First-principles data

compound, space group, method, result
orthorhombic KB3N2H12, Cmcm, r²SCAN, "electrons per atom (filled shells, K 3p) 6.0; band centre from the valence band top (filled shells, K 3p) -11.76 eV; electrons per atom (filled shells, B 2p) 2.3; band centre from the valence band top (filled shells, B 2p) -1.53 eV; electrons per atom (filled shells, N 2p) 4.1; band centre from the valence band top (filled shells, N 2p) -4.93 eV"
monoclinic Ca2CuAuN, P2_1/m, r²SCAN, "electrons per atom (filled shells, Cu 3d) 9.7; band centre from the Fermi level (filled shells, Cu 3d) -3.19 eV; electrons per atom (filled shells, Au 5d) 9.8; band centre from the Fermi level (filled shells, Au 5d) -4.96 eV; electrons per atom (filled shells, N 2p) 4.8; band centre from the Fermi level (filled shells, N 2p) -2.82 eV"
Rb3Tm2Cu4Br13, Pn-3, r²SCAN+rVV10, "electrons per atom (filled shells, Rb 4p) 6.0; band centre from the valence band top (filled shells, Rb 4p) -11.19 eV; electrons per atom (filled shells, Tm 5d) 1.8; electrons per atom (filled shells, Cu 3d) 9.9; band centre from the valence band top (filled shells, Cu 3d) -0.79 eV; electrons per atom (filled shells, Br 4p) 5.5"
orthorhombic La6Co2Sb, Immm, r²SCAN, "electrons per atom (filled shells, La 5d) 2.3; band centre from the Fermi level (filled shells, La 5d) -1.58 eV; electrons per atom (filled shells, La 4f) 0.2; band centre from the Fermi level (filled shells, La 4f) -1.28 eV; electrons per atom (filled shells, Co 3d) 7.9; band centre from the Fermi level (filled shells, Co 3d) -1.55 eV"
triclinic C8H12BClN4Se2Zn, P-1, r²SCAN+rVV10, "electrons per atom (filled shells, Cl 3p) 5.7; band centre from the valence band top (filled shells, Cl 3p) -2.36 eV"
orthorhombic EuAgTiO4, Pbcm, r²SCAN, "electrons per atom (filled shells, Ag 4d) 9.9; band centre from the Fermi level (filled shells, Ag 4d) -2.17 eV; electrons per atom (filled shells, Eu 5d) 1.2; band centre from the Fermi level (filled shells, Eu 5d) -2.99 eV; electrons per atom (filled shells, Eu 4f) 6.2; band centre from the Fermi level (filled shells, Eu 4f) -1.29 eV"
tetragonal SmCuGa3, I4mm, r²SCAN, "electrons per atom (filled shells, Ga 4p) 2.2; band centre from the Fermi level (filled shells, Ga 4p) -3.44 eV"
TaPtSe5, Cmcm, r²SCAN+rVV10, "electrons per atom (filled shells, Pt 5d) 8.5; band centre from the Fermi level (filled shells, Pt 5d) -3.83 eV; electrons per atom (filled shells, Ta 5d) 3.7; electrons per atom (filled shells, Se 4p) 4.3; band centre from the Fermi level (filled shells, Se 4p) -3.16 eV"
C6H5IN2O2, P-1, r²SCAN+rVV10, "electrons per atom (filled shells, C 2p) 2.7; band centre from the valence band top (filled shells, C 2p) -5.26 eV; electrons per atom (filled shells, H 1s) 0.6; band centre from the valence band top (filled shells, H 1s) -6.70 eV; electrons per atom (filled shells, O 2p) 4.4; band centre from the valence band top (filled shells, O 2p) -4.24 eV"
monoclinic Cu6Zn3Ga, P2_1/m, r²SCAN, "electrons per atom (filled shells, Ga 4p) 2.9; band centre from the Fermi level (filled shells, Ga 4p) -4.24 eV"
Rh2IrIn4, R-3m, r²SCAN, "electrons per atom (filled shells, In 5p) 2.0; band centre from the Fermi level (filled shells, In 5p) -3.67 eV"
tetragonal Sr2NiRh3Ga4, P-4m2, r²SCAN, "electrons per atom (filled shells, Ni 3d) 8.9; band centre from the Fermi level (filled shells, Ni 3d) -1.74 eV; electrons per atom (filled shells, Rh 4d) 8.5; band centre from the Fermi level (filled shells, Rh 4d) -2.40 eV; electrons per atom (filled shells, Ga 4s) 1.3; band centre from the Fermi level (filled shells, Ga 4s) -6.72 eV"
orthorhombic Sc2RhSn6, Cmmm, r²SCAN, "electrons per atom (filled shells, Sc 3d) 1.9; band centre from the Fermi level (filled shells, Sc 3d) -1.63 eV; electrons per atom (filled shells, Rh 4d) 8.5; band centre from the Fermi level (filled shells, Rh 4d) -2.62 eV; electrons per atom (filled shells, Sn 5s) 1.4; band centre from the Fermi level (filled shells, Sn 5s) -7.42 eV"
C6H9ClN2O2, C2/c, r²SCAN+rVV10, "electrons per atom (filled shells, C 2p) 2.6; band centre from the valence band top (filled shells, C 2p) -5.05 eV; electrons per atom (filled shells, H 1s) 0.6; band centre from the valence band top (filled shells, H 1s) -5.55 eV; electrons per atom (filled shells, O 2p) 4.4; band centre from the valence band top (filled shells, O 2p) -4.91 eV"
rhombohedral Ca2Pd6GeB, R-3m, r²SCAN, "electrons per atom (filled shells, B 2p) 2.5; band centre from the Fermi level (filled shells, B 2p) -4.40 eV"
orthorhombic Au7GaGe2, Cmmm, r²SCAN, "electrons per atom (filled shells, Ge 4s) 1.6; band centre from the Fermi level (filled shells, Ge 4s) -8.98 eV; electrons per atom (filled shells, Ge 4p) 2.9; band centre from the Fermi level (filled shells, Ge 4p) -3.73 eV"
Mn4(PO4)3, P-1, r²SCAN+U, "electrons per atom (filled shells, Mn 3d) 5.1; band centre from the valence band top (filled shells, Mn 3d) -2.75 eV; electrons per atom (filled shells, P 3p) 1.0; band centre from the valence band top (filled shells, P 3p) -6.27 eV; electrons per atom (filled shells, O 2p) 5.1; band centre from the valence band top (filled shells, O 2p) -4.09 eV"
monoclinic Tl8HfMo6O24, C2/m, r²SCAN, "electrons per atom (filled shells, Tl 6s) 1.8; band centre from the valence band top (filled shells, Tl 6s) -2.44 eV; electrons per atom (filled shells, Tl 6p) 0.5; band centre from the valence band top (filled shells, Tl 6p) -3.10 eV; electrons per atom (filled shells, Hf 5d) 1.6; band centre from the valence band top (filled shells, Hf 5d) -3.84 eV"
monoclinic La6IrAg2, P2_1/c, r²SCAN, "electrons per atom (filled shells, La 5d) 2.2; band centre from the Fermi level (filled shells, La 5d) -1.49 eV; electrons per atom (filled shells, La 4f) 0.1; band centre from the Fermi level (filled shells, La 4f) -1.65 eV; electrons per atom (filled shells, Ir 5d) 7.9; band centre from the Fermi level (filled shells, Ir 5d) -3.21 eV"
monoclinic AgAuSe, C2/m, r²SCAN, "electrons per atom (filled shells, Ag 4d) 9.9; band centre from the Fermi level (filled shells, Ag 4d) -4.06 eV; electrons per atom (filled shells, Au 5d) 9.6; band centre from the Fermi level (filled shells, Au 5d) -3.94 eV; electrons per atom (filled shells, Se 4p) 4.6; band centre from the Fermi level (filled shells, Se 4p) -3.15 eV"
tetragonal Hf7Bi, I4/mmm, r²SCAN, "electrons per atom (filled shells, Hf 5d) 3.1; band centre from the Fermi level (filled shells, Hf 5d) -1.62 eV; electrons per atom (filled shells, Bi 6s) 1.6; band centre from the Fermi level (filled shells, Bi 6s) -12.08 eV; electrons per atom (filled shells, Bi 6p) 3.6; band centre from the Fermi level (filled shells, Bi 6p) -3.97 eV"
hexagonal RbCd(CO3)F, P-6m2, r²SCAN, "electrons per atom (filled shells, O 2p) 4.8; band centre from the valence band top (filled shells, O 2p) -3.03 eV; electrons per atom (filled shells, F 2p) 5.8; band centre from the valence band top (filled shells, F 2p) -3.05 eV"
hexagonal Dy3CuSnS7, P6_3, r²SCAN, "electrons per atom (filled shells, Dy 5d) 1.8; electrons per atom (filled shells, Cu 3d) 9.7; band centre from the valence band top (filled shells, Cu 3d) -1.73 eV; electrons per atom (filled shells, Sn 5s) 1.2; band centre from the valence band top (filled shells, Sn 5s) -8.72 eV; electrons per atom (filled shells, Sn 5p) 1.9"
Fe4Al11, P-1, r²SCAN, "electrons per atom (filled shells, Fe 3d) 7.2; band centre from the Fermi level (filled shells, Fe 3d) -1.91 eV; electrons per atom (filled shells, Al 3p) 2.2; band centre from the Fermi level (filled shells, Al 3p) -4.40 eV"